DFT results

Within PET-MAD-S 1.6+D3(BJ) (machine-learned potential), Mg2AsI [R3m] is found to have a unit cell volume (hexagonal axes, Z = 3) of 370.7 Å³.
CeFeGe3 [I4mm] was studied in r2SCAN, where its unit cell volume equals 179.6 Å³ and its number of atoms in the cell equals 10.
alpha-quartz SiO2 [P3121] was studied in PET-MAD-S 1.6 (machine-learned potential), where its unit cell volume (9 atoms) equals 113.9 Å³.
NbInF3 [Pm-3m] was studied in PBEsol, where its unit cell volume equals 76.79 Å³, its number of formula units Z equals 1 and its volume per atom equals 15.36 Å³.
InSbF6 [C2/m] was studied in PBEsol, where its unit cell volume (16 atoms) equals 293.6 Å³.
Within r2SCAN+rVV10, CuMnCrO4 [Imma] is found to have a unit cell volume of 279.7 Å³, a number of atoms in the cell of 28 and a volume per atom of 9.990 Å³.
wolframite-type ScNbO4 [P2/c] was studied in r2SCAN, where its unit cell volume (12 atoms) equals 139.6 Å³.
Within r2SCAN, Sc6MnIn2 [P-62m] is found to have a unit cell volume (9 atoms) of 206.5 Å³.
SrBiAsO6 [P312] was studied in LAK, where its unit cell volume (9 atoms) equals 130.3 Å³.
Within r2SCAN, Y4N3 [Pm-3m] is found to have a unit cell volume (7 atoms) of 117.5 Å³.
Within PBE, BiPO4 [Pbcn] is found to have a unit cell volume (Z = 4) of 303.6 Å³.
SrO2 [I4_1/amd] was studied in revPBE, where its unit cell volume equals 243.9 Å³, its number of atoms in the cell equals 12 and its volume per atom equals 20.32 Å³.
MgCdPt3Si [R3m] was studied in PET-OMAD-S (machine-learned potential), where its unit cell volume (hexagonal axes) equals 289.6 Å³ and its number of atoms in the cell equals 18.
Ba2CdAsP [Ima2] was studied in r2SCAN, where its unit cell volume equals 637.3 Å³, its number of formula units Z equals 4 and its volume per atom equals 31.86 Å³.
La3Ni7Si4 [C2/m] was studied in r2SCAN, where its unit cell volume (28 atoms) equals 458.1 Å³.
Within r2SCAN, TiVP [Pnma] is found to have a unit cell volume (Z = 4) of 161.4 Å³.
Cs2Na2HfTe4 [C222] was studied in MS0, where its unit cell volume equals 806.2 Å³ and its number of atoms in the cell equals 18.
Within r2SCAN, Ti4RhCu3 [P4mm] is found to have a unit cell volume (Z = 1) of 114.9 Å³.
PdPb2Se [R-3m] was studied in r2SCAN+rVV10, where its unit cell volume (hexagonal axes, Z = 3) equals 295.6 Å³.
SrTa2S4O2 [C2] was studied in r2SCAN, where its unit cell volume equals 371.1 Å³, its number of formula units Z equals 2 and its volume per atom equals 20.62 Å³.
Within PBEsol, Tl3TaS4 [I-43m] is found to have a unit cell volume (Z = 2) of 438.2 Å³.
K4LiPa3Se8 [R-3m] was studied in r2SCAN+rVV10, where its unit cell volume (hexagonal axes) equals 1392 Å³ and its number of atoms in the cell equals 48.
Ca2LaZn [P4mm] was studied in r2SCAN, where its unit cell volume (4 atoms) equals 135.2 Å³.
Within PBEsol, BaMg2SbBi [Cm] is found to have a unit cell volume of 324.6 Å³ and a number of formula units Z of 2.
Within r2SCAN, MgCdZn2 [I4/mmm] is found to have a unit cell volume of 140.7 Å³, a number of atoms in the cell of 8 and a volume per atom of 17.59 Å³.
LaPdPtIn [P6_3mc] was studied in r2SCAN, where its unit cell volume equals 176.4 Å³ and its number of formula units Z equals 2.
Within LDA, Zn2HgBiI3 [Pm] is found to have a unit cell volume of 256.3 Å³, a number of atoms in the cell of 7 and a volume per atom of 36.62 Å³.
Within RPBE, Be2SiO4 [R-3] is found to have a unit cell volume (hexagonal axes) of 1167 Å³ and a number of atoms in the cell of 126.
Within PET-OMat-S (machine-learned potential), Zr5TaSiC3 [P3m1] is found to have a unit cell volume (Z = 1) of 166.6 Å³.
D022 VAl3 was studied in r2SCAN, where its unit cell volume equals 115.5 Å³ and its number of atoms in the cell equals 8.
Within PET-OMAD-S (machine-learned potential), A15 Nb3Ge [Pm-3n] is found to have a unit cell volume of 133.2 Å³ and a number of atoms in the cell of 8.
Within r2SCAN, La5Zn3 [I4/mcm] is found to have a unit cell volume of 915.8 Å³, a number of formula units Z of 4 and a volume per atom of 28.62 Å³.